First-principles data

- EuGe2-type barium silicide: r2SCAN DOS within ~0.2 eV of E_F 0.299 states/eV per atom, mean magnitude of the group velocity on the Fermi surface 5.691 10⁵ m/s